Simulation summary

| Formula | Space group | System | Functional | Result |
|---|---|---|---|---|
| Li4EuN2 | I41/amd, #141 | Eu-151 Mossbauer data | DFT-r2SCAN | Eu Mössbauer isomer shift with respect to EuF3 -5.7 mm/s; Eu quadrupole coupling constant -13.82 mm/s; electric field gradient Vzz at Eu -11.0 ×10²¹ V/m²; EFG asymmetry (Eu) 0.00 |
| EuHf(SO4)3 | R3c, #161 | Eu-151 Mossbauer data | DFT-r2SCAN | Eu Mössbauer isomer shift with respect to EuF3 -14.5 mm/s; Eu quadrupole coupling constant 14.84 mm/s; electric field gradient Vzz at Eu 11.8 ×10²¹ V/m²; EFG asymmetry (Eu) 0.00 |
| EuOs4B4 | P42/n | 151Eu Mössbauer spectrum | DFT-r2SCAN | Eu Mössbauer isomer shift with respect to EuF3 -6.5 mm/s; Eu quadrupole coupling constant 16.84 mm/s; electric field gradient Vzz at Eu 13.4 ×10²¹ V/m²; EFG asymmetry (Eu) 0.00 |
| Ba3Eu2MoO9 | C2/m | 151Eu Mössbauer spectrum | DFT-r2SCAN | Eu Mössbauer isomer shift with respect to EuF3 3.3 mm/s |